Compound & Space group & Method & Result \\
\hline
MgNi$_{2}$O$_{4}$ & P$\bar{1}$, #2 & r2SCAN+U shifted to the HSE06 gap & refractive index at long wavelengths 2.27; electronic permittivity 5.16; refractive index at 589 nm 2.75; birefringence at long wavelengths 0.437; birefringence at 589 nm 1.068; onset of direct absorption at 1 per μm 2.09 eV \\
Pd$_{2}$ZrO$_{6}$ & P$\bar{3}$1m, #162 & r2SCAN shifted to the HSE06 gap & refractive index at long wavelengths 2.71; electronic permittivity 7.36; refractive index at 589 nm 2.95; birefringence at long wavelengths 0.131; birefringence at 589 nm 0.147; Abbe number 7.9 \\